monoclinic InGa5As5Sb (space group Pm, No. 6) | r²SCAN | length of lattice vector a: 7.133 angstrom | unit cell dimension b: 4.119 angstrom | lattice constant c: 10.08 angstrom